First-principles data

Within r²SCAN, Al₅CuSe₈ [F4̄3m] is found to have a cell volume V (Z = 4) of 1172 Å³. Within r²SCAN, GaZnAg₆Ba₂ [R3̄m] is found to have a cell volume V (hexagonal axes, 30 atoms) of 745.5 Å³. BiYRb₂S₄ [P2/m] was studied in HSE, where its cell volume V equals 224.1 Å³ and its number of atoms in the cell equals 8. Within r²SCAN, RbIF₈ [P4/nmm] is found to have a cell volume V (Z = 2) of 287.4 Å³. Ag2CuSn [Pmn21] was studied in GGA-PBEsol, where its cell volume V (Z = 2) equals 134.2 Å³ and its volume per atom equals 16.78 Å³. Rb2LaYO4 [P2/m] was studied in SevenNet-l3i5+D3(BJ) (machine-learned potential), where its cell volume V (8 atoms) equals 146.7 Å³. ordered CrSn₁.₅Si₀.₅ [C2] was studied in PET-OMat-S (machine-learned potential) (remark: not the ground state; doubtful: it relaxed to a cell whose proportions differ from the given one's by over 8%), where its cell volume V equals 242.0 Å³ and its number of atoms in the cell equals 12. Within GGA-PBEsol, PtAgNaF₆ [P312] is found to have a cell volume V (Z = 1) of 137.8 Å³. FeRuTiGe [F4̄3m] was studied in vdW-DF2, where its cell volume V equals 225.0 Å³ and its number of formula units Z equals 4. Na₂CaI₄ [C2/m] was studied in r²SCAN, where its cell volume V equals 534.9 Å³ and its number of formula units Z equals 2. Within MACE-MPA-0 (machine-learned potential), MnMgGe₂N₄ [Cm] (remark: not the ground state) is found to have a cell volume V (16 atoms) of 216.7 Å³. Within HSEsol, AuTa₂Si [P4/mmm] is found to have a cell volume V (Z = 1) of 63.19 Å³. Within WC, Ga₂Te₃ [I4₁md] is found to have a cell volume V of 689.7 Å³ and a number of formula units Z of 4. Within GGA-PBEsol, CoFe₂MnB₂ [Cmm2] is found to have a cell volume V of 204.3 Å³ and a number of atoms in the cell of 24. PbSi₄O₉ [C2] was studied in r²SCAN, where its cell volume V (28 atoms) equals 311.5 Å³ and its volume per atom equals 11.12 Å³. SrCaS6 [P-4] was studied in BEEF-vdW, where its cell volume V equals 179.4 Å³ and its number of formula units Z equals 1. Within SevenNet-l3i5 (machine-learned potential), GeC [P4₂/mnm] is found to have a cell volume V (Z = 4) of 101.5 Å³. TeO3 [R-3c] was studied in WC, where its cell volume V (hexagonal axes, Z = 6) equals 277.6 Å³. AcBaSiO₃N [Pnma] was studied in SCAN, where its cell volume V equals 429.5 Å³ and its number of atoms in the cell equals 28. SnHfSrS₅ [P2₁] was studied in r²SCAN, where its cell volume V (80 atoms) equals 1928 Å³. Sn₃Si₄Ge [R3] was studied in SevenNet-0 (machine-learned potential), where its cell volume V (hexagonal axes) equals 577.3 Å³, its number of formula units Z equals 3 and its volume per atom equals 24.05 Å³. Sr8CaHg7S16 [P-1] was studied in HSEsol, where its cell volume V (Z = 1) equals 826.6 Å³. Within r²SCAN, Al₂Pd [Fm3̄m] is found to have a cell volume V (12 atoms) of 205.7 Å³. Within rev-vdW-DF2, RhNaRb₂F₆ [Fm3̄m] is found to have a cell volume V of 619.2 Å³ and a number of formula units Z of 4. ScCuSiTe₄ [I4̄] was studied in HSE, where its cell volume V equals 459.1 Å³ and its number of atoms in the cell equals 14. Na2PtH3 [P4/mmm] was studied in HSE, where its cell volume V equals 184.3 Å³, its number of formula units Z equals 2 and its volume per atom equals 15.36 Å³. Within PET-OMat-S (machine-learned potential), Ni₂CoRu₂Si₁₀ [R3m] is found to have a cell volume V (hexagonal axes) of 630.1 Å³, a number of atoms in the cell of 45 and a volume per atom of 14.00 Å³. GaZn₂AuSr [Imm2] was studied in LDA, where its cell volume V (Z = 2) equals 195.0 Å³ and its volume per atom equals 19.50 Å³. LaPd4In2Sn [R-3m] was studied in r²SCAN, where its cell volume V (hexagonal axes) equals 489.8 Å³ and its number of atoms in the cell equals 24. Within r²SCAN, In₄Ir₂Sc₅ [Pbam] is found to have a cell volume V (Z = 2) of 450.6 Å³. GdNaOSe [I4̄m2] was studied in r²SCAN, where its cell volume V equals 341.0 Å³ and its number of formula units Z equals 4. Mo4CoGaSe5S3 [Cm] was studied in GGA-PBEsol, where its cell volume V (28 atoms) equals 521.0 Å³.